| formula | space group | functional | slope of ln(magnetic moment) vs. ln(volume) | modulus of hydrostatic compression [GPa] |
|---|---|---|---|---|
| Y10Ge3Te3 | P-62m | r2SCAN | 2.07 | 69.3 |
| hexagonal HfFeSb | P$\bar{6}$2m | r2SCAN | 1.30 | 127 |
| LiV2F6 | P42/mnm | r²SCAN+U | 0.03 | 88.7 |
| rhombohedral Ag$_6$AlF$_{12}$ | R$\bar{3}$ | r2SCAN | 0.05 | 64.6 |